First-principles data

According to r²SCAN, the PtGaO2 (10-11) surface in R-3m (top layer Pt, then O) has an electron work function of 5.65 eV.
At the r²SCAN level, the Fe3N (010) surface in C2221 (top layer N, then 2 Fe) shows an electron work function of 4.18 eV.
At the r²SCAN level, the NiPt3 (100) surface in P4/mmm (top layer half a plane of Pt, then NiPt) shows an electron work function of 5.10 eV.
At the r²SCAN level, the ScAgInSn (111) surface in Pmmm (top layer ScAgInSn, then ScAgInSn) shows an electron work function of 4.07 eV.
According to r²SCAN, the Heusler Co2FeGa (100) surface (top layer half a plane of FeGa, then 2 Co) has an electron work function of 4.21 eV.
According to r²SCAN, the BiAuTe (100) surface in P213 has an electron work function of 4.33 eV.
At the SCAN+rVV10 level, the Y2Pd2Al (101) surface in P4/mbm (11.7 Å thick layer) shows an electron work function of 3.27 eV.
According to r²SCAN, the (0001) surface of NpGa2 in P6/mmm (ending in 2 Ga over Np) has an electron work function of 4.20 eV.
At the r²SCAN level, the FeCo4Al (11-2) surface in C2/m shows an electron work function of 4.78 eV.
According to r²SCAN, the (110) surface of LaCu2In in Fm-3m has an electron work function of 2.93 eV.
According to r2SCAN+rVV10, the (10-14) face of pilsenite (Bi4Te3) (top layer Bi, then Bi) has an electron work function of 4.20 eV.
At the HSE level, a (001) film of MgTaGe (about 14 Å thick (on the ordered crystal's own axes), with Cd for the outermost Mg) shows an electron work function of 4.49 eV.